First-principles data

With PBEsol, we obtain for AuIn8 intermetallic in I4/mmm (remark: without LO-TO splitting) a highest Γ-point phonon frequency of 117 1/cm.